orthorhombic Sr2CaMgCl8 (Cmmm, orthorhombic) by DFT (PBEsol) → unit cell volume 681.8 Å³, number of atoms in the cell 24, volume per atom 28.41 Å³
rhombohedral Ca3ZnV2O8 (R-3m, rhombohedral) by DFT (PBEsol) → unit cell volume (hexagonal axes) 520.6 Å³, number of formula units Z 3
antiperovskite Co3PdN by r2SCAN meta-GGA → unit cell volume (5 atoms) 54.45 Å³, volume per atom 10.89 Å³
tetragonal Nb4Mn (I4/m, tetragonal) by HISS → unit cell volume (10 atoms) 165.9 Å³
ilmenite NaNbO3 by MACE-MPA-0 (machine-learned potential) → unit cell volume (hexagonal axes) 405.7 Å³, number of formula units Z 6
Li6Mg (R-3) by r2SCAN meta-GGA → unit cell volume (hexagonal axes, Z = 3) 438.1 Å³, volume per atom 20.86 Å³
trigonal SrPb2S3 (P-3m1, trigonal) by r2SCAN meta-GGA → unit cell volume 162.5 Å³, number of atoms in the cell 6
monoclinic NiFe2Se4 (C2/m, monoclinic) by PET-OMat-S (machine-learned potential) → unit cell volume (Z = 2) 232.3 Å³
tetragonal Ni5GaAs (P4/mmm, tetragonal) by r2SCAN meta-GGA → unit cell volume 83.30 Å³, number of atoms in the cell 7
monoclinic SnGe2Si2C (Cm, monoclinic) by r2SCAN meta-GGA → unit cell volume (Z = 2) 228.6 Å³
PtIn2 (Fm-3m) by r2SCAN meta-GGA → unit cell volume (12 atoms) 263.8 Å³
orthorhombic Hf5Ru6Sn (Immm, orthorhombic) by r2SCAN meta-GGA → unit cell volume (24 atoms) 402.3 Å³, volume per atom 16.76 Å³
tetragonal Mg6LaHf (P4/mmm, tetragonal) by BLYP → unit cell volume 196.4 Å³, number of atoms in the cell 8
ErCoSi2 (Cmcm) by r²SCAN+rVV10 → unit cell volume (Z = 4) 249.6 Å³
monoclinic Na2HOCl (P21/m, monoclinic) by r2SCAN meta-GGA → unit cell volume 150.6 Å³, number of formula units Z 2, volume per atom 15.06 Å³
NaCN4H3O (Pmma) by r²SCAN+D3(BJ) → unit cell volume 198.8 Å³, number of atoms in the cell 20